| compound | space group | theory | result |
|---|---|---|---|
| Ni₃Pd₉Ti₄ | P6̄m2 | r²SCAN | theoretical band gap Eg 0.00 eV |
| 1T-tantalum ditelluride | P3̄m1 | LDA | density of states within about 0.2 eV of the Fermi energy 0.628 states/eV per atom; Fermi velocity averaged over the Fermi surface 4.848 10⁵ m/s; G_Hill 35.06 GPa; E_VRH 86.90 GPa; elastic constant C11 137.9 GPa; elastic constant C12 33.48 GPa |
| NiPd | R-3m | r²SCAN | Ni magnetic moment 1.04 Bohr magnetons; Pd magnetic moment 0.22 Bohr magnetons |
| O₈Pb₅Sn | P1̄ | HSE06 | theoretical band gap Eg 3.48 eV |